Calculated properties

CdZnS2 (P3m1)
functional: PET-OMat-S+D3(BJ) (machine-learned potential)
cell volume V (4 atoms): 88.92 Å³
volume per atom: 22.23 Å³

tetragonal Mg4FeRh5 (P4/mmm)
functional: r²SCAN
conventional cell volume: 144.5 Å³
number of atoms in the cell: 10
volume per atom: 14.45 Å³

monoclinic YNbO4 (P2/c)
functional: PBEsol
cell volume (Z = 2): 144.2 Å³

tetragonal CsBaP (P4/nmm)
functional: PBEsol
volume of the unit cell: 246.7 Å³
number of formula units Z: 2
volume per atom: 41.11 Å³

Na3TaS4 (I-42m)
functional: HSE06
volume of the unit cell: 455.0 Å³
number of formula units Z: 2

monoclinic Ag3Al5 (P2/m)
functional: vdW-DF2
unit cell volume: 147.4 Å³
number of formula units Z: 1

tetragonal AgNaIn2S4 (I-42m)
functional: PET-OMat-S (machine-learned potential)
unit cell volume: 418.6 Å³
number of atoms in the cell: 16
volume per atom: 26.16 Å³

orthorhombic V4SiAs4 (Pmc21)
functional: r2SCAN+rVV10
unit cell volume (72 atoms): 1111 Å³

trigonal BiTeF (P3m1)
functional: vdW-DF-cx
unit cell volume: 74.03 Å³
number of atoms in the cell: 3

orthorhombic Zr3B4 (Immm)
functional: r²SCAN
conventional cell volume (14 atoms): 169.9 Å³

Zr3Al2N (P4132)
functional: r²SCAN
volume of the conventional unit cell: 402.7 Å³
number of atoms in the cell: 24

orthorhombic Ba4SrPbN2Bi2 (Cmmm)
functional: SevenNet-0 (machine-learned potential)
unit-cell volume: 669.1 Å³
number of atoms in the cell: 20
volume per atom: 33.45 Å³